1. Y$_{3}$Mg$_{4}$Pd$_{4}$ in #71: r2SCAN meta-GGA hyperbolic bandwidth 0.00 eV, interband ε$_{2}$ averaged over 800–2500 nm 49
2. CuAg$_{9}$ in #47: r2SCAN meta-GGA reflectance at a wavelength of 450 nm 77 %, reflectance at a wavelength of 550 nm 93 %, reflectance at a wavelength of 633 nm 96 %, reflectance at a wavelength of 650 nm 96 %
3. C16H28CuN2O2 in C2/c: r²SCAN+D3(BJ) largest local magnetic moment (spin contribution) 0.614 μ_B
4. SrY$_{2}$Se$_{4}$ in #63: r²SCAN+rVV10 bulk modulus K 59 GPa
5. F-43m GaAs(110) on F-43m CdS(110): r²SCAN+rVV10 with dielectric-dependent hybrid r²SCAN band edges VBM of GaAs relative to CdS 1.61 eV
6. MgPt$_{3}$O$_{8}$ in #166: r²SCAN+rVV10 number of electrons in occupied 5d states per Pt atom 7.4, Pt 5d-band center vs. E$_{F}$ (occupied states) -4.17 eV, number of electrons in occupied 2p states per O atom 4.8, O 2p-band center vs. E$_{F}$ (occupied states) -3.55 eV
7. Er$_{3}$O$_{2}$F$_{5}$ in #62: r2SCAN meta-GGA average Bader volume of Er 12.1 Å^3, average Bader volume of O 12.6 Å^3, average Bader volume of F 12.5 Å^3
8. LaTcRhSi$_{2}$ in #119: r2SCAN meta-GGA average Bader charge of La 1.58 e, average Bader charge of Tc -0.65 e, average Bader charge of Rh -1.08 e, average Bader charge of Si 0.07 e